First-principles data

Q: What does r2SCAN+rVV10 give for SrLa2Te4 [I-42d, #122]?
A: The compression modulus is 48 GPa.

Task: estimate the PBEsol result for Ti3ZnO [P4/mbm].
Answer: compression modulus 165 GPa

In the lab, (NH4)2SnCl6 (Fm-3m) shows a bulk modulus of 13.6 GPa (single crystal, 292 K, from single-crystal elastic constants).
Task: estimate the r2SCAN+rVV10 result for panichiite ((NH4)2SnCl6).
Answer: compression modulus 17 GPa

Q: What does r2SCAN give for Ti4In3 [P6/mmm, #191]?
A: The compression modulus is 97 GPa.

Q: What does r2SCAN+U+rVV10 give for CuMg3O4 [I4/mmm]?
A: The compression modulus is 173 GPa.

Q: What does SevenNet-l3i5 (machine-learned potential) give for ordered FeAl1.5Ga0.5 [Fd-3m, #227]?
A: The compression modulus is 120 GPa.

Q: What does HSE06 give for Nb2Pt [I4/mcm]?
A: The compression modulus is 234 GPa.

Q: What does PET-MAD-S 1.6 (machine-learned potential) give for BeNa2SiTeSe3 [P1, #1]?
A: The compression modulus is 32 GPa.

Task: estimate the r2SCAN result for Sr3Si4 [Immm, #71].
Answer: compression modulus 53 GPa

Task: estimate the r2SCAN result for β-ZrSi [Cmcm].
Answer: compression modulus 150 GPa

Q: What does r2SCAN+rVV10 give for Pb2Bi2Se5 [P-3m1, #164]?
A: The compression modulus is 40 GPa.

When TiAl (γ, P4/mmm) is measured, the bulk modulus is 110 GPa (298 K).
Q: What does r2SCAN give for L10 TiAl?
A: The compression modulus is 114 GPa.